- ordered Ge0.5Si0.5C (P-4m2, no. 115), temperature: 300: Boltzmann equation in r²SCAN+rVV10 average lattice thermal conductivity at 300 K (r2SCAN+rVV10) 241.8 W/m-K, κ_lat along the lowest-conductivity axis (T = 300 K, BTE, r²SCAN) 205.80 W/m-K, max/min LTC anisotropy at 300 K (DFT-r2SCAN + BTE) 1.26, mean relative spectral width of the phonon modes at 300 K from Boltzmann transport theory at the r²SCAN level 0.20 %, r2SCAN BTE coherent share of κ_lat at 300 K 0.00 %
- CsAgIn2Te4 (C2/c), temperature: 300: Boltzmann equation in r²SCAN+rVV10 average lattice thermal conductivity at 300 K (r2SCAN+rVV10) 0.34 W/m-K, κ_lat along the lowest-conductivity axis (T = 300 K, BTE, r²SCAN) 0.24 W/m-K, max/min LTC anisotropy at 300 K (DFT-r2SCAN + BTE) 1.71, mean relative spectral width of the phonon modes at 300 K from Boltzmann transport theory at the r²SCAN level 4.12 %, r2SCAN BTE coherent share of κ_lat at 300 K 44.38 %
- MoO2 (P63/mmc, no. 194), temperature: 300: Boltzmann equation in r²SCAN+rVV10 average lattice thermal conductivity at 300 K (r2SCAN+rVV10) 144.8 W/m-K, κ_lat along the lowest-conductivity axis (T = 300 K, BTE, r²SCAN) 4.02 W/m-K, max/min LTC anisotropy at 300 K (DFT-r2SCAN + BTE) 53.50, mean relative spectral width of the phonon modes at 300 K from Boltzmann transport theory at the r²SCAN level 0.36 %, r2SCAN BTE coherent share of κ_lat at 300 K 0.02 %
- Al2As4SnZn (I-4, no. 82), temperature: 300: Boltzmann equation in r²SCAN+rVV10 average lattice thermal conductivity at 300 K (r2SCAN+rVV10) 22.0 W/m-K, κ_lat along the lowest-conductivity axis (T = 300 K, BTE, r²SCAN) 20.12 W/m-K, max/min LTC anisotropy at 300 K (DFT-r2SCAN + BTE) 1.14, mean relative spectral width of the phonon modes at 300 K from Boltzmann transport theory at the r²SCAN level 0.44 %, r2SCAN BTE coherent share of κ_lat at 300 K 0.31 %